Within DFT (r2SCAN), CuPtAl3 in P2/c (2 + 2 superlattice) is found to have a mean nearest-neighbour (NN) distance of copper for a coordination number of 11 of 2.641 Å and a mean nearest-neighbour (NN) distance of platinum for a coordination number of 11 of 2.674 Å.